First-principles data

| Formula | Symmetry | Case | Method | Result |
|---|---|---|---|---|
| tetragonal Ga2AlAs3 | I-4m2 | (001) in-plane biaxial strain of +2% | PBEsol | softest optical mode frequency at q = 0 (negative if unstable) 74.62 cm⁻¹; directionally averaged lattice thermal conductivity κ_L at 300 K 28.08 W m⁻¹ K⁻¹; lattice thermal conductivity κ_⊥ (normal to c) at 300 K 31.18 W m⁻¹ K⁻¹; mean κ_lat of the monoisotopic crystal at T = 300 K 28.48 W m⁻¹ K⁻¹ |
| CoInSi | P21/m | +1% biaxial strain in the (010) plane | HSE06 | softest optical mode frequency at q = 0 (negative if unstable) 107.4 cm⁻¹ |
| orthorhombic BaCaHgF6 | Imm2 | - | r2SCAN | softest optical mode frequency at q = 0 (negative if unstable) 67.98 cm⁻¹; one-third of the trace of the high-frequency dielectric tensor 2.574; orientationally averaged refractive index in the long-wavelength limit 1.604 |
| monoclinic Hg4S2SeTe | Cm | using the Pb4S2SeTe cell parameters | PET-OMAD-S (machine-learned potential) | softest optical mode frequency at q = 0 (negative if unstable) -100.7 cm⁻¹ |